First-principles data

Measurements on Cu2As2O7 (monoclinic) find a density of 4.67 g/cm³.
Task: estimate the r2SCAN+U result for Cu2As2O7 (C2/m).
Answer: energy above hull 15 meV/atom and density 4.79 g/cm³

Q: What does r²SCAN give for a dilute Rh impurity in AlB2-type TaB2 (P6/mmm, no. 191) (remark: it replaces B; with a chemical potential of -0.46 eV for the replaced atom)?
A: The heat of solution from its element is 0.69 eV.

Q: What does r²SCAN give for Ta2SnB (P63/mmc)?
A: The unscreened plasma energy of free electrons is 5.06 eV, the least unscreened plasma energy over polarisations is 4.07 eV, the lowest plasmon is 19.47 eV, the sunlight absorbed by an opaque piece is 46 %, the daylight through a 10 nm film is 34 % and the width of hyperbolic range is 0.00 eV.

Q: What does r2SCAN+rVV10 give for zirconium(0001) on top of LaRh(010)?
A: The work of separation is 2.52 J/m², the shortest distance across is 2.57 Å and the contact potential is 1.59 eV.

Task: estimate the r²SCAN result for Ti3Mo3B4 (Amm2).
Answer: bulk modulus 253 GPa

Q: What does r²SCAN give for TiCo5 (131) (Cmmm, no. 65)?
A: The adsorption energy of H by r2SCAN is -0.75 eV, the adsorption energy of N by r2SCAN is -1.38 eV and the adsorption energy of H less that of N by r2SCAN is 0.62 eV.

Task: estimate the MACE-MPA-0 (machine-learned potential) result for MgAg2MnO4 (P2/m, no. 10) (ε_biax = -0.75% in the (001) plane).
Answer: volume 12.3 Å³/atom

Task: estimate the r²SCAN result for SnGe6Si (I-4) (+1% biaxial strain in the (001) plane).
Answer: lowest optical phonon at the zone centre (negative if imaginary) 78.60 cm⁻¹